Simulation summary

| compound | symmetry | theory | remark | result |
|---|---|---|---|---|
| TaAsO | No. 14 | r2SCAN | - | unit-cell volume (12 atoms) 186.1 Å³ |
| InAl$_{2}$As$_{2}$P | No. 156 | GFN1-xTB (tight binding) | - | unit cell volume (Z = 2) 276.2 Å³ |
| NiV2O6 | C2/m | PBEsol | - | volume of the unit cell 220.9 Å³; number of formula units Z 2 |
| Dy$_{3}$NiAl$_{3}$Ge$_{2}$ | No. 189 | r2SCAN | - | unit cell volume (Z = 1) 171.8 Å³ |
| Nb$_{2}$Ti$_{2}$CN$_{3}$ | No. 65 | TPSS | - | unit cell volume 168.3 Å³; number of atoms in the cell 16 |
| diantimony triselenide (Sb$_{2}$Se$_{3}$) | No. 12 | PET-MAD-S 1.6+D3(BJ) (machine-learned potential) | - | unit-cell volume 270.6 Å³; number of formula units Z 2 |
| Mg$_{4}$PdSn | No. 15 | r2SCAN | - | unit cell volume (Z = 4) 522.5 Å³ |
| InBTeF$_{4}$ | No. 216 | PBE | - | unit cell volume 457.1 Å³; number of formula units Z 4 |
| NiCuAl | No. 107 | PBE | - | volume of the conventional unit cell 73.11 Å³; number of formula units Z 2; volume per atom 12.18 Å³ |
| Ta$_{3}$Ge$_{4}$Si$_{2}$ | No. 21 | PET-OMAD-S (machine-learned potential) | - | volume of the conventional unit cell (Z = 2) 275.6 Å³ |
| Cr$_{2}$RuIr$_{9}$ | No. 123 | r2SCAN | - | cell volume 166.8 Å³; number of formula units Z 1; volume per atom 13.90 Å³ |
| rubidium tribromoplumbate (RbPbBr$_{3}$) | No. 62 | r²SCAN+rVV10 | - | cell volume V 692.4 Å³; number of atoms in the cell 20; volume per atom 34.62 Å³ |
| HgPb5Bi2 | I4/mmm | r2SCAN | - | unit-cell volume 491.7 Å³; number of atoms in the cell 16 |
| Sr$_{2}$GeF$_{8}$ | No. 12 | PET-MAD-S 1.6 (machine-learned potential) | - | unit cell volume (Z = 2) 324.9 Å³ |
| K$_{3}$Na$_{2}$AgTe$_{3}$ | No. 38 | r²SCAN+D4 | - | cell volume (18 atoms) 569.0 Å³; volume per atom 31.61 Å³ |
| CaMnPb$_{2}$ | No. 139 | PET-OMat-S (machine-learned potential) | not the ground state | cell volume 436.7 Å³; number of formula units Z 4 |